DFT results

* SnGeSb2 in R-3m: r2SCAN+rVV10 unscreened Drude ħω_p 9.40 eV, unscreened plasma energy (minimum over polarisation directions) 9.30 eV, position of the lowest plasmon resonance 5.22 eV, −ε1/ε2 at 633 nm 2.0, αs (opaque sample) 12 %, daylight transmittance of a 10 nm film 14 %
* Pd3Au4Zn2 in C2/m, #12: r²SCAN unscreened Drude ħω_p 5.84 eV, unscreened plasma energy (minimum over polarisation directions) 5.12 eV, −ε1/ε2 at 633 nm 0.47, αs (opaque sample) 33 %, daylight transmittance of a 10 nm film 28 %, width of the energy range where the principal components of Re ε differ in sign 0.00 eV
* Sc5Ni2Pt in I4/mcm, #140: r²SCAN unscreened Drude ħω_p 2.06 eV, unscreened plasma energy (minimum over polarisation directions) 1.74 eV, position of the lowest plasmon resonance 12.35 eV, −ε1/ε2 at 633 nm 0.12, αs (opaque sample) 44 %, daylight transmittance of a 10 nm film 30 %
* ZrTi3C2 in P-3m1, #164: r²SCAN unscreened Drude ħω_p 2.51 eV, unscreened plasma energy (minimum over polarisation directions) 2.23 eV, position of the lowest plasmon resonance 16.63 eV, αs (opaque sample) 52 %, daylight transmittance of a 10 nm film 38 %, width of the energy range where the principal components of Re ε differ in sign 0.00 eV
* La3MgO in Imm2, #44: r2SCAN+rVV10 unscreened Drude ħω_p 2.85 eV, unscreened plasma energy (minimum over polarisation directions) 2.53 eV, position of the lowest plasmon resonance 7.36 eV, −ε1/ε2 at 633 nm 0.45, αs (opaque sample) 40 %, daylight transmittance of a 10 nm film 33 %
* Ca2PtZn6 in P-3m1, #164: r²SCAN unscreened Drude ħω_p 4.94 eV, unscreened plasma energy (minimum over polarisation directions) 4.77 eV, position of the lowest plasmon resonance 11.67 eV, −ε1/ε2 at 633 nm 1.1, αs (opaque sample) 27 %, daylight transmittance of a 10 nm film 26 %
* PdCrO4 in I41md, #109: r²SCAN unscreened Drude ħω_p 1.22 eV, unscreened plasma energy (minimum over polarisation directions) 1.14 eV, position of the lowest plasmon resonance 9.92 eV, αs (opaque sample) 66 %, daylight transmittance of a 10 nm film 52 %, width of the energy range where the principal components of Re ε differ in sign 0.00 eV
* ScTa4B6 in Cmmm, #65: r²SCAN unscreened Drude ħω_p 3.86 eV, unscreened plasma energy (minimum over polarisation directions) 2.97 eV, position of the lowest plasmon resonance 22.48 eV, αs (opaque sample) 45 %, daylight transmittance of a 10 nm film 26 %, width of the energy range where the principal components of Re ε differ in sign 0.00 eV
* ZrIr in Cmcm, #63: r²SCAN unscreened Drude ħω_p 4.27 eV, unscreened plasma energy (minimum over polarisation directions) 2.41 eV, position of the lowest plasmon resonance 13.60 eV, αs (opaque sample) 44 %, daylight transmittance of a 10 nm film 21 %, width of the energy range where the principal components of Re ε differ in sign 0.00 eV
* CaLa2Si2 in P4/mbm, #127: r²SCAN unscreened Drude ħω_p 2.08 eV, position of the lowest plasmon resonance 12.79 eV, αs (opaque sample) 52 %, daylight transmittance of a 10 nm film 27 %, width of the energy range where the principal components of Re ε differ in sign 0.00 eV, mean interband ε″ (800–2500 nm) 14
* Ca3RuGa3 in C2/m, #12: r²SCAN unscreened Drude ħω_p 2.54 eV, unscreened plasma energy (minimum over polarisation directions) 1.30 eV, position of the lowest plasmon resonance 12.74 eV, −ε1/ε2 at 633 nm 0.11, αs (opaque sample) 45 %, daylight transmittance of a 10 nm film 32 %
* PbY5Te4 in I4/m, #87: r2SCAN+rVV10 unscreened Drude ħω_p 4.17 eV, unscreened plasma energy (minimum over polarisation directions) 3.92 eV, position of the lowest plasmon resonance 1.41 eV, width Δ(ħω) of the transparency band above the plasmon 0.00 eV, αs (opaque sample) 56 %, daylight transmittance of a 10 nm film 44 %